{"compound": "Cd4Al6O12Te", "space_group": "I-43m", "method": "r²SCAN", "unit cell volume (46 atoms) [Å³]": 723.1}
{"compound": "InTi₃N₅", "space_group": "#63", "method": "r²SCAN", "volume of the unit cell [Å³]": 378.4, "number of atoms in the cell": 36, "volume per atom [Å³]": 10.51}
{"compound": "Li2BaMg2Ga2", "space_group": "R-3m", "method": "HSE", "unit cell volume (hexagonal axes, Z = 3) [Å³]": 515.0}
{"compound": "Ag3As", "space_group": "P63cm", "method": "GGA-PBEsol", "unit-cell volume (24 atoms) [Å³]": 425.3}